According to DFT-r2SCAN, Y2MgSnC (P4/mmm) has a reflectance (450 nm) of 43 %, a reflectance (550 nm) of 48 %, a reflectance (633 nm) of 44 % and a reflectance (650 nm) of 44 %.
At the DFT-r2SCAN level, SrAu₅Ge₂ (Immm) shows a reflectance (450 nm) of 48 %, a reflectance (550 nm) of 59 %, a reflectance (633 nm) of 59 % and a reflectance (650 nm) of 58 %.
According to DFT-r2SCAN, Ba₂PtAuIn₄ (Amm2) has a reflectance (450 nm) of 50 %, a reflectance (550 nm) of 53 %, a reflectance (633 nm) of 52 % and a reflectance (650 nm) of 53 %.
According to DFT-r2SCAN, Pd2AgZn5 (I4/mmm) has a reflectance (450 nm) of 47 %, a reflectance (550 nm) of 78 %, a reflectance (633 nm) of 84 % and a reflectance (650 nm) of 85 %.
According to DFT-r2SCAN, Sc₄Zn₃Ga (R-3m) has a reflectance (450 nm) of 48 %, a reflectance (550 nm) of 51 %, a reflectance (633 nm) of 53 % and a reflectance (650 nm) of 54 %.
At the DFT-r2SCAN level, Ni₄PdPt (Pmmm) shows a reflectance (450 nm) of 68 %, a reflectance (550 nm) of 71 %, a reflectance (633 nm) of 71 % and a reflectance (650 nm) of 72 %.
At the DFT-r2SCAN level, YNi₂Sn₂ (P4/nmm) shows a reflectance (450 nm) of 39 %, a reflectance (550 nm) of 43 %, a reflectance (633 nm) of 45 % and a reflectance (650 nm) of 48 %.
At the DFT-r2SCAN level, Sr₂Ni₄GeP₃ (P4mm) shows a reflectance (450 nm) of 33 %, a reflectance (550 nm) of 45 %, a reflectance (633 nm) of 55 % and a reflectance (650 nm) of 57 %.
At the DFT-r2SCAN level, RuN2 (Pnnm) shows a reflectance (450 nm) of 46 %, a reflectance (550 nm) of 55 %, a reflectance (633 nm) of 60 % and a reflectance (650 nm) of 60 %.
At the DFT-r2SCAN level, TiTaRh₂ (P4/mmm) shows a reflectance (450 nm) of 51 %, a reflectance (550 nm) of 55 %, a reflectance (633 nm) of 56 % and a reflectance (650 nm) of 57 %.
At the DFT-r2SCAN level, Zr₆Co₂Ir (Immm) shows a reflectance (450 nm) of 56 %, a reflectance (550 nm) of 58 %, a reflectance (633 nm) of 58 % and a reflectance (650 nm) of 58 %.
At the DFT-r2SCAN level, Nb₆IrSb (Pm-3) shows a reflectance (450 nm) of 64 %, a reflectance (550 nm) of 63 %, a reflectance (633 nm) of 67 % and a reflectance (650 nm) of 68 %.